r2SCAN run on Ba2BiSn2 [Cmmm, no. 65] finished: bulk modulus = 34 GPa
r2SCAN run on Y3GeN2 [P63/mmc] finished: bulk modulus = 125 GPa
PET-OMAD-S (machine-learned potential) run on hexagonal CdTe finished: bulk modulus = 40 GPa; vs lab value: CdTe (F-43m): bulk modulus = 42.1 GPa
MACE-MPA-0 (machine-learned potential) run on CuIn3Sr [I4mm, no. 107] finished: bulk modulus = 44 GPa
r2SCAN run on B2Ba3Ni7 [R-3m, no. 166] finished: bulk modulus = 83 GPa
r2SCAN run on Au4CaSr [Immm, no. 71] finished: bulk modulus = 63 GPa
r2SCAN run on AlBa2O6Ru [Fm-3m, no. 225] finished: bulk modulus = 175 GPa
r2SCAN run on CaRuZn [Imma] finished: bulk modulus = 101 GPa
r2SCAN run on BaPdPtZn [R3m, no. 160] finished: bulk modulus = 58 GPa
r2SCAN run on CoPd2Te2 [Ibam, no. 72] finished: bulk modulus = 99 GPa
EAM (force field) run on Pt6TaTi5 [Cmmm, no. 65] finished: bulk modulus = 147 GPa
r2SCAN run on Ga2InLa2 [Cmmm, no. 65] finished: bulk modulus = 55 GPa
PBEsol run on AsIr4Sb3Se4 [R3, no. 146] finished: bulk modulus = 154 GPa
r2SCAN+rVV10 run on Cu [Fm-3m, no. 225] finished: bulk modulus = 171 GPa; vs lab value: bulk modulus = 140 GPa (fcc)
PBEsol run on CaO8SrY4 [F-43m, no. 216] finished: bulk modulus = 119 GPa
HSE06 run on Ca2WO5 [C2/c] finished: bulk modulus = 96 GPa